Calculated properties

[r2SCAN meta-GGA] Ti6GaN (space group R-3) (remark: metallic, and in good metals electrons carry most of the heat): electronic thermal conductivity from the Wiedemann–Franz law at 300 K = 8.5 W m⁻¹ K⁻¹, Pugh's ratio B/G = 1.99, speed of sound (longitudinal) = 6.73 km s⁻¹, speed of sound (transverse waves) = 3.69 km s⁻¹, average sound speed v_avg = 4.12 km s⁻¹, θ_Debye = 495 K, minimum lattice thermal conductivity = 1.3 W m⁻¹ K⁻¹
[r2SCAN meta-GGA] B2 ScAl (remark: metallic, and in good metals electrons carry most of the heat): electronic thermal conductivity from the Wiedemann–Franz law at 300 K = 50 W m⁻¹ K⁻¹, Pugh's ratio B/G = 1.74, speed of sound (longitudinal) = 6.81 km s⁻¹, speed of sound (transverse waves) = 3.88 km s⁻¹, average sound speed v_avg = 4.32 km s⁻¹, θ_Debye = 481 K, minimum lattice thermal conductivity = 1.1 W m⁻¹ K⁻¹
[r2SCAN meta-GGA] Ni2InP (space group Pmmn) (remark: metallic, and in good metals electrons carry most of the heat): PBEsol Wiedemann-Franz electronic thermal conductivity κel at 300 K = 32 W m⁻¹ K⁻¹, Pugh's ratio B/G = 2.80, speed of sound (longitudinal) = 5.04 km s⁻¹, speed of sound (transverse waves) = 2.48 km s⁻¹, average sound speed v_avg = 2.78 km s⁻¹, θ_Debye = 341 K, minimum lattice thermal conductivity = 0.94 W m⁻¹ K⁻¹
[r2SCAN meta-GGA] Ni5GeSi (space group P4/mmm) (remark: metallic, and in good metals electrons carry most of the heat): electronic thermal conductivity from the Wiedemann–Franz law at 300 K = 47 W m⁻¹ K⁻¹, Pugh's ratio B/G = 2.16, speed of sound (longitudinal) = 6.35 km s⁻¹, speed of sound (transverse waves) = 3.40 km s⁻¹, average sound speed v_avg = 3.79 km s⁻¹, θ_Debye = 501 K, minimum lattice thermal conductivity = 1.4 W m⁻¹ K⁻¹
[r2SCAN meta-GGA] Ca5Pd2 (space group C2/c) (remark: metallic, and in good metals electrons carry most of the heat): electronic thermal conductivity from the Wiedemann–Franz law at 300 K = 27 W m⁻¹ K⁻¹, Pugh's ratio B/G = 2.14, speed of sound (longitudinal) = 4.00 km s⁻¹, speed of sound (transverse waves) = 2.14 km s⁻¹, average sound speed v_avg = 2.39 km s⁻¹, θ_Debye = 229 K, minimum lattice thermal conductivity = 0.48 W m⁻¹ K⁻¹
[r2SCAN meta-GGA] CaNi2Si (space group R-3m) (remark: metallic, and in good metals electrons carry most of the heat): electronic thermal conductivity from the Wiedemann–Franz law at 300 K = 74 W m⁻¹ K⁻¹, Pugh's ratio B/G = 2.19, speed of sound (longitudinal) = 5.65 km s⁻¹, speed of sound (transverse waves) = 3.01 km s⁻¹, average sound speed v_avg = 3.36 km s⁻¹, θ_Debye = 390 K, minimum lattice thermal conductivity = 0.99 W m⁻¹ K⁻¹
[r2SCAN+rVV10] Sr2RhAl (space group R3m) (remark: metallic, and in good metals electrons carry most of the heat): charge-carrier thermal conductivity LσT at 300 K calculated with r²SCAN = 36 W m⁻¹ K⁻¹, Pugh's ratio B/G = 3.16, speed of sound (longitudinal) = 3.27 km s⁻¹, speed of sound (transverse waves) = 1.54 km s⁻¹, average sound speed v_avg = 1.74 km s⁻¹, θ_Debye = 161 K, minimum lattice thermal conductivity = 0.35 W m⁻¹ K⁻¹
[r2SCAN meta-GGA] LaGe5 (space group Immm) (remark: metallic, and in good metals electrons carry most of the heat): electronic thermal conductivity from the Wiedemann–Franz law at 300 K = 20 W m⁻¹ K⁻¹, Pugh's ratio B/G = 1.75, speed of sound (longitudinal) = 4.46 km s⁻¹, speed of sound (transverse waves) = 2.54 km s⁻¹, average sound speed v_avg = 2.82 km s⁻¹, θ_Debye = 304 K, minimum lattice thermal conductivity = 0.69 W m⁻¹ K⁻¹
[r2SCAN meta-GGA] TiVAl6 (space group P4/mmm) (remark: metallic, and in good metals electrons carry most of the heat): electronic thermal conductivity from the Wiedemann–Franz law at 300 K = 38 W m⁻¹ K⁻¹, Pugh's ratio B/G = 1.17, speed of sound (longitudinal) = 8.57 km s⁻¹, speed of sound (transverse waves) = 5.42 km s⁻¹, average sound speed v_avg = 5.96 km s⁻¹, θ_Debye = 719 K, minimum lattice thermal conductivity = 1.8 W m⁻¹ K⁻¹
[r2SCAN meta-GGA] Y2Rh3Al (space group R-3m) (remark: metallic, and in good metals electrons carry most of the heat): electronic thermal conductivity from the Wiedemann–Franz law at 300 K = 37 W m⁻¹ K⁻¹, Pugh's ratio B/G = 2.74, speed of sound (longitudinal) = 5.06 km s⁻¹, speed of sound (transverse waves) = 2.51 km s⁻¹, average sound speed v_avg = 2.81 km s⁻¹, θ_Debye = 321 K, minimum lattice thermal conductivity = 0.82 W m⁻¹ K⁻¹
[r2SCAN meta-GGA] BaPd (space group Cmcm) (remark: metallic, and in good metals electrons carry most of the heat): electronic thermal conductivity from the Wiedemann–Franz law at 300 K = 20 W m⁻¹ K⁻¹, Pugh's ratio B/G = 2.31, speed of sound (longitudinal) = 2.84 km s⁻¹, speed of sound (transverse waves) = 1.49 km s⁻¹, average sound speed v_avg = 1.66 km s⁻¹, θ_Debye = 158 K, minimum lattice thermal conductivity = 0.33 W m⁻¹ K⁻¹
[r2SCAN meta-GGA] Ca2Pd3Ga (space group R-3m) (remark: metallic, and in good metals electrons carry most of the heat): electronic thermal conductivity from the Wiedemann–Franz law at 300 K = 48 W m⁻¹ K⁻¹, Pugh's ratio B/G = 2.58, speed of sound (longitudinal) = 4.57 km s⁻¹, speed of sound (transverse waves) = 2.31 km s⁻¹, average sound speed v_avg = 2.59 km s⁻¹, θ_Debye = 290 K, minimum lattice thermal conductivity = 0.72 W m⁻¹ K⁻¹
[r2SCAN meta-GGA] TaPt2 (space group Cmcm), 300 K (remark: metallic, and in good metals electrons carry most of the heat; the lattice part leaves out scattering by electrons, so may be too high): electronic thermal conductivity from the Wiedemann–Franz law at 300 K = 32 W m⁻¹ K⁻¹, lattice heat conductivity = 2.8 W m⁻¹ K⁻¹, κL (isotopically pure) = 2.8 W m⁻¹ K⁻¹, lattice thermal conductivity at a grain size of 100 nm = 2.2 W m⁻¹ K⁻¹, lattice thermal diffusivity = 1.1 mm²/s, volumetric heat capacity at constant volume = 2.50 MJ/(m³ K), heat-capacity-weighted anharmonic linewidth (% of frequency) = 2.7
[r2SCAN meta-GGA] CaAgAl6 (space group P4/mmm) (remark: metallic, and in good metals electrons carry most of the heat): electronic thermal conductivity from the Wiedemann–Franz law at 300 K = 52 W m⁻¹ K⁻¹, Pugh's ratio B/G = 1.82, speed of sound (longitudinal) = 6.23 km s⁻¹, speed of sound (transverse waves) = 3.51 km s⁻¹, average sound speed v_avg = 3.90 km s⁻¹, θ_Debye = 429 K, minimum lattice thermal conductivity = 1.0 W m⁻¹ K⁻¹
[r2SCAN meta-GGA] GdNiAl4 (space group Cmcm) (remark: metallic, and in good metals electrons carry most of the heat): PBEsol Wiedemann-Franz electronic thermal conductivity κel at 300 K = 35 W m⁻¹ K⁻¹, Pugh's ratio B/G = 1.47, speed of sound (longitudinal) = 5.96 km s⁻¹, speed of sound (transverse waves) = 3.56 km s⁻¹, average sound speed v_avg = 3.94 km s⁻¹, θ_Debye = 454 K, minimum lattice thermal conductivity = 1.1 W m⁻¹ K⁻¹
[r2SCAN meta-GGA] SrAuAl3 (space group I4mm) (remark: metallic, and in good metals electrons carry most of the heat): electronic thermal conductivity from the Wiedemann–Franz law at 300 K = 57 W m⁻¹ K⁻¹, Pugh's ratio B/G = 1.78, speed of sound (longitudinal) = 4.76 km s⁻¹, speed of sound (transverse waves) = 2.70 km s⁻¹, average sound speed v_avg = 3.00 km s⁻¹, θ_Debye = 322 K, minimum lattice thermal conductivity = 0.73 W m⁻¹ K⁻¹